Within r2SCAN+D4, demicheleite-(Cl) (BiSCl) in Pnma is found to have a cell volume (Z = 4) of 312.1 Å³.
Within rVV10, Hf5ZrS3 in R3 is found to have a unit cell volume (hexagonal axes, 27 atoms) of 540.3 Å³ and a volume per atom of 20.01 Å³.